Calculated properties

[DFT-PBEsol] Ir2Cu2Ni [C2/m] (remark: doubtful: it relaxed to a cell whose proportions differ from the given one's by over 8%): bulk modulus = 252 GPa
[DFT (r2SCAN)] CaLa2Y6 [P-1]: mean Bader charge (Ca) = 1.07 e, mean Bader charge (La) = -0.09 e
[DFT (r2SCAN)] Fe13Ge2 [P-1]: bulk modulus = 160 GPa
[r2SCAN+rVV10] CaEuPBr [R3m]: states at the Fermi level = 0.20 per eV per atom
[DFT (r2SCAN)] KCoCrSe3 [P21/m]: mean Bader charge (K) = 0.82 e, mean Bader charge (Co) = 0.68 e, mean Bader charge (Cr) = 1.27 e, mean Bader charge (Se) = -0.92 e
[DFT (r2SCAN)] MgScAlO4 [Imma]: field gradient Vzz (Mg) = 0.73 ×10²¹ V/m², field gradient's asymmetry (Mg) = 0.24, quadrupole coupling size (Mg) = 3.51 MHz, highest NQR line (Mg) = 1.04 MHz, field gradient Vzz (Sc) = 1.71 ×10²¹ V/m², field gradient's asymmetry (Sc) = 0.81
[r2SCAN shifted to the HSE06 gap] LiV3Co4Sb4 [I-42m]: refractive index at 589 nm (across c) = 6.67, refractive index at 589 nm (along c) = 6.64
[DFT (r2SCAN)] GdB3O6 [Cc] (remark: without LO-TO splitting): highest zone-center phonon frequency = 1501 cm-1
[r2SCAN+rVV10] K2Li2NpTe4 [C2/m]: hole mass (along b) = 0.57 m_e, hole mass (at 4° from a) = 1.8 m_e, hole mass (at 4° from the normal to the ab plane) = 6.8 m_e
[DFT (r2SCAN)] La2Ti4O11 [R-3c]: density = 5.56 g/cm³, energy above competing phases = 70 meV/atom, cohesive energy = 6.87 eV/atom
[r2SCAN+rVV10] NaIn2AlCl6 [P-3m1]: quadrupole coupling size (In) = 23.6 MHz, highest NQR line (In) = 3.93 MHz, field gradient Vzz (Al) = -0.015 ×10²¹ V/m², field gradient's asymmetry (Al) = 0.00, quadrupole coupling size (Al) = 0.053 MHz, highest NQR line (Al) = 0.016 MHz
[r2SCAN with HSE06's shift] amorphous (ZrO2)0.844(La2O3)0.156 (remark: a learned potential made the glass): calculated Tauc gap = 5.119 eV, refractive index at 633 nm = 2.143
[r2SCAN+U] CrMoO4Cl [C2/m]: distance to the next valence band of its spin = 0.13 eV
[r2SCAN+rVV10 with HSE06 band edges] Hg2ZnTe3 [Cc], Hg-site Li, Wyck. 4a, frac. coords. 0 0.08 0, most defect-favoring growth limit: formation energy with Fermi level at valence band top (charge 0) = 0.57 eV, formation energy with Fermi level at valence band top (charge -1) = 0.59 eV
[DFT (r2SCAN)] Gd2W4O15 [P21/c], at T = 300 K: median speed (heat carriers) = 1.8 km/s
[DFT (r2SCAN)] Sr2P6O17 [P21] (remark: signs depend on the cell's orientation): piezoelectric stress coefficient (e34) = 0.02 C/m², piezoelectric stress coefficient (e36) = -0.06 C/m²
[PET-OMAD-S (machine-learned potential)] CuGaSeS [Cc]: formation energy = -0.53 eV/atom
[DFT (r2SCAN)] Hf3FeRu4 [P4/mmm]: wavelength (dip in reflectance) = 440 nm, reflectance (dip in reflectance) = 50 %
[DFT (r2SCAN)] Sc12Co5Sb [Immm]: magnetisation = 0.007 T, spin polarisation at Fermi level = -1 %
[SevenNet-l3i5 (machine-learned potential)] BaCaCdTe3 [Cmcm] (remark: without LO-TO splitting): highest zone-center phonon frequency = 152 cm-1
[HSE06, with r2SCAN's spin-orbit correction] CsLuCdTe3 [Cmcm]: calculated band gap in the cell = 2.00 eV
[SevenNet-0 (machine-learned potential)] Na2TiNi2S4 [C2/m] (remark: without LO-TO splitting): highest zone-center phonon frequency = 305 cm-1
[DFT (r2SCAN)] ZrNb5 [Cmmm]: nearest neighbours (Nb–Nb) = 2.81 Å, nearest neighbours (Zr–Nb) = 2.94 Å
[r2SCAN+U] Sr2Mn2SnO8 [C2/m], at T = 300 K: cubic forces at classical thermal displacements percent of harmonic = 14, four phonon percent of heat carrying phonons scattering = 3, tunnelling percent of conductivity = 2